[r2SCAN meta-GGA] monoclinic Ni6RhGe (C2/m, #12): energy above the ground-state hull = 81 meV per atom, atomization energy per atom = 4.73 eV atom⁻¹, density of states at the Fermi level = 1.05 per eV per atom, bare Sommerfeld coefficient = 19.84 mJ/(mol K²), crystallographic density D_x = 9.72 g/cm³
[r2SCAN+U] triclinic FeCr3(PO4)6 (P1, #1): energy above the ground-state hull = 94 meV per atom, density of states at the Fermi level = 0.21 per eV per atom, bare Sommerfeld coefficient = 17.0 mJ/(mol K²), crystallographic density D_x = 3.09 g/cm³
[r2SCAN meta-GGA] orthorhombic Pd6Pt2Sb (Immm, #71): energy above the ground-state hull = 83 meV per atom, atomization energy per atom = 4.42 eV atom⁻¹, density of states at the Fermi level = 1.00 per eV per atom, bare Sommerfeld coefficient = 21.15 mJ/(mol K²), crystallographic density D_x = 13.23 g/cm³, heat of formation with spin-orbit effects included = -0.133 eV atom⁻¹
[r2SCAN meta-GGA] tetragonal HfNb2Zn (P4/mmm, #123): energy above the ground-state hull = 81 meV per atom, atomization energy per atom = 5.22 eV atom⁻¹, density of states at the Fermi level = 0.73 per eV per atom, bare Sommerfeld coefficient = 6.84 mJ/(mol K²), crystallographic density D_x = 9.98 g/cm³, heat of formation with spin-orbit effects included = -0.045 eV atom⁻¹
[r2SCAN meta-GGA] hexagonal La3ScP5 (P6_3/mcm, #193): energy above the ground-state hull = 167 meV per atom, atomization energy per atom = 5.08 eV atom⁻¹, density of states at the Fermi level = 0.27 per eV per atom, bare Sommerfeld coefficient = 5.85 mJ/(mol K²), crystallographic density D_x = 5.12 g/cm³
[r2SCAN meta-GGA] cubic Fe9Co7 (Pm-3m, #221): energy above the ground-state hull = 0.0 meV per atom, atomization energy per atom = 4.90 eV atom⁻¹, density of states at the Fermi level = 0.21 per eV per atom, bare Sommerfeld coefficient = 8.0 mJ/(mol K²), crystallographic density D_x = 8.30 g/cm³
[r2SCAN+rVV10] CsTl6Bi2 (P4/mmm): energy above the ground-state hull = 35 meV per atom, atomization energy per atom = 2.34 eV atom⁻¹, density of states at the Fermi level = 0.53 per eV per atom, bare Sommerfeld coefficient = 11.25 mJ/(mol K²), crystallographic density D_x = 9.51 g/cm³, heat of formation with spin-orbit effects included = -0.138 eV atom⁻¹
[r2SCAN meta-GGA] hexagonal Mg4Al3 (P6/mmm, #191): energy above the ground-state hull = 39 meV per atom, atomization energy per atom = 2.50 eV atom⁻¹, density of states at the Fermi level = 0.43 per eV per atom, bare Sommerfeld coefficient = 7.14 mJ/(mol K²), crystallographic density D_x = 2.13 g/cm³; vs measured: Mg4Al3 (phase not stated): density = 2.15 g/cm³
[r2SCAN meta-GGA] monoclinic Y4GaAsS2 (P2/m, #10): energy above the ground-state hull = 55 meV per atom, atomization energy per atom = 5.27 eV atom⁻¹, density of states at the Fermi level = 0.21 per eV per atom, bare Sommerfeld coefficient = 3.92 mJ/(mol K²), crystallographic density D_x = 5.03 g/cm³
[r2SCAN meta-GGA] hexagonal Ti5Ga3S (P6_3/mcm, #193): energy above the ground-state hull = 8 meV per atom, atomization energy per atom = 4.64 eV atom⁻¹, density of states at the Fermi level = 0.57 per eV per atom, bare Sommerfeld coefficient = 12.06 mJ/(mol K²), crystallographic density D_x = 5.62 g/cm³
[r2SCAN+rVV10] monoclinic iodine pentachloride (ICl5) (Pm, #6): energy above the ground-state hull = 102 meV per atom, atomization energy per atom = 1.54 eV atom⁻¹, density of states at the Fermi level = 0.29 per eV per atom, bare Sommerfeld coefficient = 4.08 mJ/(mol K²), crystallographic density D_x = 2.67 g/cm³, heat of formation with spin-orbit effects included = -0.206 eV atom⁻¹
[r2SCAN meta-GGA] tetragonal YSc2MgN (P4/mmm, #123): energy above the ground-state hull = 67 meV per atom, atomization energy per atom = 4.59 eV atom⁻¹, density of states at the Fermi level = 0.74 per eV per atom, bare Sommerfeld coefficient = 8.70 mJ/(mol K²), crystallographic density D_x = 3.61 g/cm³
[r2SCAN+rVV10] monoclinic Ge5SbTe7 (Cm, #8): energy above the ground-state hull = 59 meV per atom, atomization energy per atom = 3.15 eV atom⁻¹, density of states at the Fermi level = 0.41 per eV per atom, bare Sommerfeld coefficient = 12.6 mJ/(mol K²), crystallographic density D_x = 6.27 g/cm³, heat of formation with spin-orbit effects included = -0.021 eV atom⁻¹
[r2SCAN meta-GGA] monoclinic SrAu3Si2 (C2/m, #12): energy above the ground-state hull = 78 meV per atom, atomization energy per atom = 3.99 eV atom⁻¹, density of states at the Fermi level = 0.37 per eV per atom, bare Sommerfeld coefficient = 5.16 mJ/(mol K²), crystallographic density D_x = 10.08 g/cm³, heat of formation with spin-orbit effects included = -0.442 eV atom⁻¹
[r2SCAN meta-GGA] orthorhombic Ta2CuSi (Amm2, #38): energy above the ground-state hull = 91 meV per atom, atomization energy per atom = 6.49 eV atom⁻¹, density of states at the Fermi level = 0.39 per eV per atom, bare Sommerfeld coefficient = 3.68 mJ/(mol K²), crystallographic density D_x = 12.57 g/cm³, heat of formation with spin-orbit effects included = -0.372 eV atom⁻¹
[r2SCAN meta-GGA] SrPdZnSb2 (P4/nmm): energy above the ground-state hull = 43 meV per atom, atomization energy per atom = 3.18 eV atom⁻¹, density of states at the Fermi level = 0.20 per eV per atom, bare Sommerfeld coefficient = 2.35 mJ/(mol K²), crystallographic density D_x = 6.89 g/cm³, heat of formation with spin-orbit effects included = -0.687 eV atom⁻¹